{"formula": "KPdI3", "sg": "#10", "xc": "PBEsol, harmonic", "PBEsol frequency of the lowest zone-center optical mode (imaginary given as negative) [cm^-1]": 21, "PBEsol wavenumber of the highest mode at q = 0 with no LO-TO correction [cm^-1]": 224, "lowest cell-doubling zone-boundary phonon frequency from PBEsol (imaginary frequencies given as negative) [cm^-1]": 7, "most negative phonon frequency (PBEsol, 0 if no imaginary modes) [cm^-1]": 0, "maximum phonon frequency (PBEsol) [cm^-1]": 224, "⟨ω_ph⟩ from PBEsol [cm^-1]": 90}
{"formula": "half-Heusler MgCuSb", "sg": "#216", "case": "element: Sb", "xc": "PBEsol, harmonic", "PBEsol frequency of the lowest zone-center optical mode (imaginary given as negative) [cm^-1]": 166, "PBEsol wavenumber of the highest mode at q = 0 with no LO-TO correction [cm^-1]": 219, "lowest cell-doubling zone-boundary phonon frequency from PBEsol (imaginary frequencies given as negative) [cm^-1]": 70, "most negative phonon frequency (PBEsol, 0 if no imaginary modes) [cm^-1]": 0, "maximum phonon frequency (PBEsol) [cm^-1]": 269, "⟨ω_ph⟩ from PBEsol [cm^-1]": 158}
{"formula": "LiBaPO4", "sg": "#159", "xc": "PBEsol, harmonic", "PBEsol frequency of the lowest zone-center optical mode (imaginary given as negative) [cm^-1]": 41, "PBEsol wavenumber of the highest mode at q = 0 with no LO-TO correction [cm^-1]": 1065, "lowest cell-doubling zone-boundary phonon frequency from PBEsol (imaginary frequencies given as negative) [cm^-1]": 51, "most negative phonon frequency (PBEsol, 0 if no imaginary modes) [cm^-1]": 0, "maximum phonon frequency (PBEsol) [cm^-1]": 1087, "⟨ω_ph⟩ from PBEsol [cm^-1]": 430}
{"formula": "GaZr2GeTe2", "sg": "#115", "xc": "PBEsol, harmonic", "PBEsol frequency of the lowest zone-center optical mode (imaginary given as negative) [cm^-1]": 95, "PBEsol wavenumber of the highest mode at q = 0 with no LO-TO correction [cm^-1]": 222, "lowest cell-doubling zone-boundary phonon frequency from PBEsol (imaginary frequencies given as negative) [cm^-1]": 55, "most negative phonon frequency (PBEsol, 0 if no imaginary modes) [cm^-1]": 0, "maximum phonon frequency (PBEsol) [cm^-1]": 225, "⟨ω_ph⟩ from PBEsol [cm^-1]": 152}
{"formula": "Gd2CuCoO6", "sg": "R-3", "xc": "PBEsol, harmonic", "PBEsol frequency of the lowest zone-center optical mode (imaginary given as negative) [cm^-1]": 77, "PBEsol wavenumber of the highest mode at q = 0 with no LO-TO correction [cm^-1]": 618, "lowest cell-doubling zone-boundary phonon frequency from PBEsol (imaginary frequencies given as negative) [cm^-1]": 52, "most negative phonon frequency (PBEsol, 0 if no imaginary modes) [cm^-1]": 0, "maximum phonon frequency (PBEsol) [cm^-1]": 626, "⟨ω_ph⟩ from PBEsol [cm^-1]": 305}
{"formula": "K2PtO", "sg": "P4/mmm", "xc": "PBEsol, harmonic", "PBEsol frequency of the lowest zone-center optical mode (imaginary given as negative) [cm^-1]": 50, "PBEsol wavenumber of the highest mode at q = 0 with no LO-TO correction [cm^-1]": 768, "lowest cell-doubling zone-boundary phonon frequency from PBEsol (imaginary frequencies given as negative) [cm^-1]": 14, "most negative phonon frequency (PBEsol, 0 if no imaginary modes) [cm^-1]": 0, "maximum phonon frequency (PBEsol) [cm^-1]": 768, "⟨ω_ph⟩ from PBEsol [cm^-1]": 163}
{"formula": "K2TlAg3S3", "sg": "#63", "xc": "PBEsol, harmonic", "PBEsol frequency of the lowest zone-center optical mode (imaginary given as negative) [cm^-1]": 18, "PBEsol wavenumber of the highest mode at q = 0 with no LO-TO correction [cm^-1]": 340, "lowest cell-doubling zone-boundary phonon frequency from PBEsol (imaginary frequencies given as negative) [cm^-1]": 10, "most negative phonon frequency (PBEsol, 0 if no imaginary modes) [cm^-1]": 0, "maximum phonon frequency (PBEsol) [cm^-1]": 354, "⟨ω_ph⟩ from PBEsol [cm^-1]": 129}
{"formula": "Na2(NO2)(NO3)", "sg": "#1", "xc": "PBEsol, harmonic", "PBEsol frequency of the lowest zone-center optical mode (imaginary given as negative) [cm^-1]": 60, "PBEsol wavenumber of the highest mode at q = 0 with no LO-TO correction [cm^-1]": 1413, "lowest cell-doubling zone-boundary phonon frequency from PBEsol (imaginary frequencies given as negative) [cm^-1]": 9, "maximum phonon frequency (PBEsol) [cm^-1]": 1461}
{"formula": "L12 LuAl3", "case": "element: Al", "xc": "PBEsol, harmonic", "PBEsol frequency of the lowest zone-center optical mode (imaginary given as negative) [cm^-1]": 191, "PBEsol wavenumber of the highest mode at q = 0 with no LO-TO correction [cm^-1]": 293, "lowest cell-doubling zone-boundary phonon frequency from PBEsol (imaginary frequencies given as negative) [cm^-1]": 102, "most negative phonon frequency (PBEsol, 0 if no imaginary modes) [cm^-1]": 0, "maximum phonon frequency (PBEsol) [cm^-1]": 306, "⟨ω_ph⟩ from PBEsol [cm^-1]": 211}
{"formula": "Hf3Ru2RhSn3", "sg": "P-62m", "case": "element: Sn", "xc": "PBEsol, harmonic", "PBEsol frequency of the lowest zone-center optical mode (imaginary given as negative) [cm^-1]": 80, "PBEsol wavenumber of the highest mode at q = 0 with no LO-TO correction [cm^-1]": 221, "lowest cell-doubling zone-boundary phonon frequency from PBEsol (imaginary frequencies given as negative) [cm^-1]": -48, "most negative phonon frequency (PBEsol, 0 if no imaginary modes) [cm^-1]": -48, "maximum phonon frequency (PBEsol) [cm^-1]": 234}
{"formula": "HfAuAl", "sg": "#186", "case": "element: Au", "xc": "PBEsol, harmonic", "PBEsol frequency of the lowest zone-center optical mode (imaginary given as negative) [cm^-1]": 85, "PBEsol wavenumber of the highest mode at q = 0 with no LO-TO correction [cm^-1]": 317, "lowest cell-doubling zone-boundary phonon frequency from PBEsol (imaginary frequencies given as negative) [cm^-1]": 60, "most negative phonon frequency (PBEsol, 0 if no imaginary modes) [cm^-1]": 0, "maximum phonon frequency (PBEsol) [cm^-1]": 334, "⟨ω_ph⟩ from PBEsol [cm^-1]": 167}
{"formula": "KBe2P2", "sg": "I4/mmm", "case": "element: K", "xc": "PBEsol, harmonic", "PBEsol frequency of the lowest zone-center optical mode (imaginary given as negative) [cm^-1]": 120, "PBEsol wavenumber of the highest mode at q = 0 with no LO-TO correction [cm^-1]": 470, "lowest cell-doubling zone-boundary phonon frequency from PBEsol (imaginary frequencies given as negative) [cm^-1]": 69, "most negative phonon frequency (PBEsol, 0 if no imaginary modes) [cm^-1]": 0, "maximum phonon frequency (PBEsol) [cm^-1]": 550, "⟨ω_ph⟩ from PBEsol [cm^-1]": 298}
{"formula": "BaCd2Sb2", "sg": "#164", "case": "element: Ba", "xc": "PBEsol, harmonic", "PBEsol frequency of the lowest zone-center optical mode (imaginary given as negative) [cm^-1]": 39, "PBEsol wavenumber of the highest mode at q = 0 with no LO-TO correction [cm^-1]": 139, "lowest cell-doubling zone-boundary phonon frequency from PBEsol (imaginary frequencies given as negative) [cm^-1]": 14, "most negative phonon frequency (PBEsol, 0 if no imaginary modes) [cm^-1]": 0, "maximum phonon frequency (PBEsol) [cm^-1]": 146, "⟨ω_ph⟩ from PBEsol [cm^-1]": 92}
{"formula": "NbZn2Ga", "sg": "#131", "xc": "PBEsol, harmonic", "PBEsol frequency of the lowest zone-center optical mode (imaginary given as negative) [cm^-1]": 120, "PBEsol wavenumber of the highest mode at q = 0 with no LO-TO correction [cm^-1]": 253, "lowest cell-doubling zone-boundary phonon frequency from PBEsol (imaginary frequencies given as negative) [cm^-1]": 68, "most negative phonon frequency (PBEsol, 0 if no imaginary modes) [cm^-1]": 0, "maximum phonon frequency (PBEsol) [cm^-1]": 274, "⟨ω_ph⟩ from PBEsol [cm^-1]": 170}
{"formula": "AlVO4", "sg": "#63", "xc": "PBEsol, harmonic", "PBEsol frequency of the lowest zone-center optical mode (imaginary given as negative) [cm^-1]": 180, "PBEsol wavenumber of the highest mode at q = 0 with no LO-TO correction [cm^-1]": 973, "lowest cell-doubling zone-boundary phonon frequency from PBEsol (imaginary frequencies given as negative) [cm^-1]": 107, "most negative phonon frequency (PBEsol, 0 if no imaginary modes) [cm^-1]": 0, "maximum phonon frequency (PBEsol) [cm^-1]": 1039, "⟨ω_ph⟩ from PBEsol [cm^-1]": 449}
{"formula": "Cs4UO5", "sg": "#87", "xc": "PBEsol, harmonic", "PBEsol frequency of the lowest zone-center optical mode (imaginary given as negative) [cm^-1]": 44, "PBEsol wavenumber of the highest mode at q = 0 with no LO-TO correction [cm^-1]": 644, "lowest cell-doubling zone-boundary phonon frequency from PBEsol (imaginary frequencies given as negative) [cm^-1]": 13, "most negative phonon frequency (PBEsol, 0 if no imaginary modes) [cm^-1]": 0, "maximum phonon frequency (PBEsol) [cm^-1]": 700, "⟨ω_ph⟩ from PBEsol [cm^-1]": 198}
{"formula": "KAg2F2", "sg": "#166", "case": "element: Ag", "xc": "PBEsol, harmonic", "PBEsol frequency of the lowest zone-center optical mode (imaginary given as negative) [cm^-1]": 56, "PBEsol wavenumber of the highest mode at q = 0 with no LO-TO correction [cm^-1]": 338, "lowest cell-doubling zone-boundary phonon frequency from PBEsol (imaginary frequencies given as negative) [cm^-1]": 27, "most negative phonon frequency (PBEsol, 0 if no imaginary modes) [cm^-1]": 0, "maximum phonon frequency (PBEsol) [cm^-1]": 338, "⟨ω_ph⟩ from PBEsol [cm^-1]": 146}
{"formula": "CaPd2As2", "sg": "P4/mmm", "xc": "PBEsol, harmonic", "PBEsol frequency of the lowest zone-center optical mode (imaginary given as negative) [cm^-1]": 91, "PBEsol wavenumber of the highest mode at q = 0 with no LO-TO correction [cm^-1]": 232, "lowest cell-doubling zone-boundary phonon frequency from PBEsol (imaginary frequencies given as negative) [cm^-1]": -45, "most negative phonon frequency (PBEsol, 0 if no imaginary modes) [cm^-1]": -45, "maximum phonon frequency (PBEsol) [cm^-1]": 254}
{"formula": "KLuHgF6", "sg": "#174", "xc": "PBEsol, harmonic", "PBEsol frequency of the lowest zone-center optical mode (imaginary given as negative) [cm^-1]": 64, "PBEsol wavenumber of the highest mode at q = 0 with no LO-TO correction [cm^-1]": 445, "lowest cell-doubling zone-boundary phonon frequency from PBEsol (imaginary frequencies given as negative) [cm^-1]": 40, "most negative phonon frequency (PBEsol, 0 if no imaginary modes) [cm^-1]": 0, "maximum phonon frequency (PBEsol) [cm^-1]": 452, "⟨ω_ph⟩ from PBEsol [cm^-1]": 218}
{"formula": "RbBeP", "sg": "C2/m", "xc": "PBEsol, harmonic", "PBEsol frequency of the lowest zone-center optical mode (imaginary given as negative) [cm^-1]": 47, "PBEsol wavenumber of the highest mode at q = 0 with no LO-TO correction [cm^-1]": 704, "lowest cell-doubling zone-boundary phonon frequency from PBEsol (imaginary frequencies given as negative) [cm^-1]": 24, "most negative phonon frequency (PBEsol, 0 if no imaginary modes) [cm^-1]": 0, "maximum phonon frequency (PBEsol) [cm^-1]": 723, "⟨ω_ph⟩ from PBEsol [cm^-1]": 260}
{"formula": "Ra2AcTaO6", "sg": "#12", "xc": "PBEsol, harmonic", "PBEsol frequency of the lowest zone-center optical mode (imaginary given as negative) [cm^-1]": 56, "PBEsol wavenumber of the highest mode at q = 0 with no LO-TO correction [cm^-1]": 761, "lowest cell-doubling zone-boundary phonon frequency from PBEsol (imaginary frequencies given as negative) [cm^-1]": 21, "most negative phonon frequency (PBEsol, 0 if no imaginary modes) [cm^-1]": 0, "maximum phonon frequency (PBEsol) [cm^-1]": 762, "⟨ω_ph⟩ from PBEsol [cm^-1]": 243}
{"formula": "NaMgF3", "sg": "#221", "case": "element: Na", "xc": "PBEsol, harmonic", "PBEsol frequency of the lowest zone-center optical mode (imaginary given as negative) [cm^-1]": -50, "PBEsol wavenumber of the highest mode at q = 0 with no LO-TO correction [cm^-1]": 539, "lowest cell-doubling zone-boundary phonon frequency from PBEsol (imaginary frequencies given as negative) [cm^-1]": -123, "most negative phonon frequency (PBEsol, 0 if no imaginary modes) [cm^-1]": -123, "maximum phonon frequency (PBEsol) [cm^-1]": 624, "octahedral tilt mode frequency (PBEsol, negative if imaginary) [cm^-1]": -123}
{"formula": "SrRhIrAs2", "sg": "#119", "xc": "PBEsol, harmonic", "PBEsol frequency of the lowest zone-center optical mode (imaginary given as negative) [cm^-1]": 94, "PBEsol wavenumber of the highest mode at q = 0 with no LO-TO correction [cm^-1]": 255, "lowest cell-doubling zone-boundary phonon frequency from PBEsol (imaginary frequencies given as negative) [cm^-1]": 23, "maximum phonon frequency (PBEsol) [cm^-1]": 255}
{"formula": "BaPbWO5", "sg": "#12", "xc": "PBEsol, harmonic", "PBEsol frequency of the lowest zone-center optical mode (imaginary given as negative) [cm^-1]": 44, "PBEsol wavenumber of the highest mode at q = 0 with no LO-TO correction [cm^-1]": 890, "lowest cell-doubling zone-boundary phonon frequency from PBEsol (imaginary frequencies given as negative) [cm^-1]": -17, "most negative phonon frequency (PBEsol, 0 if no imaginary modes) [cm^-1]": -17, "maximum phonon frequency (PBEsol) [cm^-1]": 895}